Calculated properties

Compound & Space group & Method & Electronic specific-heat coefficient γ [mJ/(mol K²)] \\
\hline
HfRu2P2 & I4/mmm & PBEsol+DMFT & 4.225 \\